crystal  symmetry  method  result
Ga$_{2}$NiLa  #166  r2SCAN meta-GGA  unscreened Drude ħω_p 4.22 eV; unscreened plasma energy (minimum over polarisation directions) 2.67 eV; ħω of the lowest plasmon 13.30 eV; quasi-static Q$_{LSPR}$ (−ε$_{1}$/ε$_{2}$) at 633 nm 0.09; solar absorptivity of the opaque material 43 %; T$_{vis}$ of a 10 nm film 36 %
Ti3RhIr2  P4/mmm  r2SCAN meta-GGA  unscreened Drude ħω_p 5.00 eV; unscreened plasma energy (minimum over polarisation directions) 4.84 eV; ħω of the lowest plasmon 12.12 eV; solar absorptivity of the opaque material 42 %; T$_{vis}$ of a 10 nm film 16 %; hyperbolic bandwidth 0.00 eV
Ni$_{2}$Hf$_{3}$Sc  #26  r2SCAN meta-GGA  unscreened Drude ħω_p 2.44 eV; unscreened plasma energy (minimum over polarisation directions) 1.66 eV; ħω of the lowest plasmon 16.08 eV; solar absorptivity of the opaque material 47 %; T$_{vis}$ of a 10 nm film 28 %; hyperbolic bandwidth 0.00 eV
BaNiZn3  Cmcm  r2SCAN meta-GGA  unscreened Drude ħω_p 3.60 eV; unscreened plasma energy (minimum over polarisation directions) 2.93 eV; ħω of the lowest plasmon 10.66 eV; quasi-static Q$_{LSPR}$ (−ε$_{1}$/ε$_{2}$) at 633 nm 0.26; solar absorptivity of the opaque material 39 %; T$_{vis}$ of a 10 nm film 26 %
Co2ZnC  R3m  r2SCAN meta-GGA  unscreened Drude ħω_p 2.94 eV; unscreened plasma energy (minimum over polarisation directions) 2.35 eV; ħω of the lowest plasmon 12.79 eV; solar absorptivity of the opaque material 48 %; T$_{vis}$ of a 10 nm film 26 %; hyperbolic bandwidth 0.08 eV
Rh5AuIn4  P4/mmm  r2SCAN meta-GGA  unscreened Drude ħω_p 3.91 eV; unscreened plasma energy (minimum over polarisation directions) 3.45 eV; ħω of the lowest plasmon 12.02 eV; quasi-static Q$_{LSPR}$ (−ε$_{1}$/ε$_{2}$) at 633 nm 0.05; solar absorptivity of the opaque material 43 %; T$_{vis}$ of a 10 nm film 26 %
CuCa$_{2}$Si$_{2}$  #12  r2SCAN meta-GGA  unscreened Drude ħω_p 3.23 eV; unscreened plasma energy (minimum over polarisation directions) 2.27 eV; ħω of the lowest plasmon 14.07 eV; solar absorptivity of the opaque material 56 %; T$_{vis}$ of a 10 nm film 29 %; hyperbolic bandwidth 0.12 eV
Cr$_{2}$N  #141  r2SCAN meta-GGA  unscreened Drude ħω_p 2.93 eV; unscreened plasma energy (minimum over polarisation directions) 2.16 eV; ħω of the lowest plasmon 8.51 eV; solar absorptivity of the opaque material 53 %; T$_{vis}$ of a 10 nm film 29 %; hyperbolic bandwidth 0.00 eV
AlTi  #63  r2SCAN meta-GGA  unscreened Drude ħω_p 4.15 eV; unscreened plasma energy (minimum over polarisation directions) 3.03 eV; ħω of the lowest plasmon 16.78 eV; solar absorptivity of the opaque material 46 %; T$_{vis}$ of a 10 nm film 26 %; hyperbolic bandwidth 0.00 eV